Simulation summary

r²SCAN+rVV10 gives Sc6Cs2S9 [P-31m] a formation energy of -2.13 eV/atom. DFT-r2SCAN predicts that AlMg6S8 [Fm-3m] has a field gradient Vzz (Mg) of -0.17 ×10²¹ V/m², a field gradient's asymmetry (Mg) of 0.64, a quadrupole coupling size (Mg) of 0.809 MHz, a highest NQR line (Mg) of 0.227 MHz and a field gradient Vzz (Al) of 0.00 ×10²¹ V/m². DFT-HSE06 predicts that chalcopyrite InAgSe2 [I-42d] (uniaxially strained by +0.8% along [001]) has an onset of strong absorption (10 per μm) of 2.550 eV, a reflectance at 589 nm of 21.61 %, a refractive index at 589 nm of 2.701, an extinction coefficient at 589 nm of 0.291, a refractive index at 193 nm of 2.264 and an extinction coefficient at 193 nm of 1.518. When unstrained InAgSe2 (chalcopyrite, I-42d) is measured, the refractive index is 2.62 (at 10600 nm). DFT-r2SCAN predicts that CuScGe [P-62m] has a mean Bader basin volume (Sc) of 11.2 Å³, a mean Bader basin volume (Cu) of 15.0 Å³ and a mean Bader basin volume (Ge) of 22.1 Å³. r²SCAN+rVV10 predicts that ZrSc2K2Te6 [C2/m] has a computed least direct gap of 1.11 eV and a computed band gap with spin-orbit coupling of 0.33 eV. r²SCAN+rVV10 predicts that Fm-3m Pd(111) on P2/c MgWO4(010) has a shortest distance across of 2.18 Å and an interface dipole of 0.914 eV. r²SCAN+rVV10 predicts that RhHg2AgF8 [P2/m] has a field gradient Vzz (Ag) of 4.89 ×10²¹ V/m², a field gradient's asymmetry (Ag) of 0.86, a field gradient Vzz (Rh) of -7.23 ×10²¹ V/m² and a field gradient's asymmetry (Rh) of 0.38. DFT-r2SCAN predicts that FeGdSb3 [Pbcm] has a computed band gap with spin-orbit coupling of 0.00 eV. r²SCAN+U predicts that LiCoSO4F [P-1] (at 300 kelvin) has a cubic forces at classical thermal displacements percent of harmonic of 15, a four phonon percent of heat carrying phonons scattering of 19 and a tunnelling percent of conductivity of 12. r²SCAN+U gives V4MgO10 [Amm2] a magnetic moment of 0.00 μB/atom. DFT-r2SCAN predicts that AlBiH6 [Fm-3m] has a computed band gap of 0.00 eV. DFT-r2SCAN gives Cr3S4 [Fd-3m] a magnetisation of 0.92 T and a spin polarisation at Fermi level of 100 %. r²SCAN with HSE06 band edges gives a V(Sn) center in SnMgP2 [I-42d] (remark: further charges may be stable) a unpaired electrons (charge +2) of 0.00, a unpaired electrons (charge +1) of 1, a unpaired electrons (charge 0) of 0.00 and a unpaired electrons (charge -2) of 0.00. DFT-PBEsol gives PdCo2V4Mn [I4/mmm] a density of states within about 0.2 eV of the Fermi level of 1.238 states/eV per atom, a spin polarisation near the Fermi level of 28.35 % and a largest spin moment on one atom of 1.220 μB. DFT-r2SCAN predicts that orthorhombic cordierite Al4Mg2Si5O18 has a hole mass (along c) of 1.5 m_e, a hole mass (along b) of 11 m_e and a hole mass (along a) of 18 m_e. DFT-r2SCAN predicts that NaAlUO5 [C2/c] has a mean Bader basin volume (Na) of 9.4 Å³, a mean Bader basin volume (Al) of 3.6 Å³, a mean Bader basin volume (U) of 14.1 Å³ and a mean Bader basin volume (O) of 17.3 Å³. HSE06+SOC gives the Al0.4375Ga0.5625As0.6875P0.3125/Ge interface, pseudomorphic on GaAs(110) (remark: this method failed a lab check: barrier for electrons) an electron barrier from the first layer into the second of -0.265 eV. DFT-r2SCAN predicts that Fe-Ni-B-Si-Cr glass (36 at.% Ni, 12 at.% B, 10 at.% Si and 5 at.% Cr, balance Fe) (remark: a learned potential made the glass; some cells are partly ordered) has a harmonic heat capacity (500 K) of 0.489 J/(g K) and a harmonic heat capacity (600 K) of 0.496 J/(g K). DFT-HSE06 gives trigonal YOF a lattice thermal conductivity along a at 300 K by the Boltzmann equation in HSE06 of 7.05 W/(m K), a lattice thermal conductivity along b at 300 K by the Boltzmann equation in HSE06 of 7.05 W/(m K), a lattice thermal conductivity along c at 300 K by the Boltzmann equation in HSE06 of 4.62 W/(m K), a free path beyond which half of the heat is carried at 300 K by the Boltzmann equation in HSE06 of 16.9 nm, a mean lattice thermal conductivity with one isotope of each element at 300 K by the Boltzmann equation in HSE06 of 6.24 W/(m K) and a share of the heat-carrying phonons' scattering that is by four-phonon collisions in HSE06 at 300 K of 6.59 %. DFT-r2SCAN gives Rh3NdSi2 [Imma] a bulk modulus of 183 GPa. r²SCAN+SOC predicts that p-type carriers in beta′-Mg9Si5 (remark: The undoped crystal's own electrons and holes change the coefficient by 10 μV/K or more up to 10¹⁹ per cm³ at 300 K, up to 10¹⁹ at 600 K and up to 10²⁰ at 900 K, and the second set's often at heavier doping and lower temperature too. Those values, of which some even have their sign reversed, hang on the gap, and on giving electrons and holes the same relaxation time. r2SCAN usually makes a gap too narrow. HSE06 gives these bands a gap of 0.17 eV) has a Seebeck coefficient at 600 K (doping 1e+18 per cm³) of -34 μV/K, a Seebeck coefficient at 600 K (doping 1e+19 per cm³) of 30 μV/K, a Seebeck coefficient at 600 K (doping 1e+20 per cm³) of 142 μV/K and a Seebeck coefficient at 600 K (doping 1e+21 per cm³) of 80 μV/K. DFT-r2SCAN predicts that ZrCo3B2 [P6/mmm] (remark: metallic, and in good metals electrons carry most of the heat) has a bulk over shear modulus of 1.81, a longitudinal sound speed of 7.60 km/s, a transverse sound speed of 4.28 km/s, a mean sound speed of 4.77 km/s, a Debye temperature of 655 K and a minimum lattice thermal conductivity of 1.9 W/(m K). DFT-r2SCAN predicts that Pt12Mg3Si [P4/mmm] has a states at Fermi level with spin-orbit coupling of 0.84 per eV per atom and a cohesive energy with spin-orbit coupling of 5.00 eV/atom. DFT-HSE06 gives the (001) CdMgSi2As4 surface [I-4] (terminated by half a layer of As over MgSi, from the bulk band edges) a surface ionization energy of 5.73 eV. DFT-r2SCAN predicts that the (111) surface of Mg3N2 [Ia-3] (ending in 3 Mg over 3 Mg and 6 Mg) has a filled surface states above valence top of 0.23 eV, an empty surface states below conduction bottom of 0.80 eV and a tensile surface stress averaged over directions of 0.9 N/m. DFT-r2SCAN predicts that post-perovskite MgGeO3 [Cmcm] has a band edge's slope at 300 K (conduction edge at a fixed lattice) of -0.30 meV/K, a band edge's zero point shift (conduction edge at a fixed lattice) of -206 meV and a band edge's shift at 300 K (conduction edge at a fixed lattice) of -253 meV. DFT-r2SCAN gives Al [Fm-3m] a mean on site force constant (Al) of 91 N/m. r²SCAN+D3(BJ) predicts that OsKOCl4 [C2/m] (uniaxially strained by +1.6% along [010]) (remark: doubtful: the k-mesh, or the interpolation on it, may be too coarse) has a magnetic moment of 0.14 μB/atom. HSE06+SOC predicts that p-type carriers in ZnPSeS2 [C2/m] has a Seebeck coefficient at 300 K (doping 1e+18 per cm³) of 567 μV/K, a Seebeck coefficient at 300 K (doping 1e+19 per cm³) of 370 μV/K, a Seebeck coefficient at 300 K (doping 1e+20 per cm³) of 186 μV/K and a Seebeck coefficient at 300 K (doping 1e+21 per cm³) of 47 μV/K. DFT-r2SCAN gives antimony-121 Mössbauer spectra of Pa2GeSbH2 [P-3m1] an isomer shift against InSb (Sb) of 1.02 mm/s, a quadrupole coupling (Sb) of -0.03 mm/s, a field gradient Vzz (Sb) of 0.058 ×10²¹ V/m² and a field gradient's asymmetry (Sb) of 0.00. r²SCAN+rVV10 gives the (110) GaInAg2Te2Se2 surface [C2] (terminated by Ag over Te and, on the other side, terminated by Se over Ga) a mean surface energy of 0.39 J/m² and a mean tensile surface stress averaged over directions of 0.3 N/m. vdW-DF-C09 gives ZnSiS3 [R-3] a lowest optical phonon at the zone centre (negative if imaginary) of -35.09 cm⁻¹.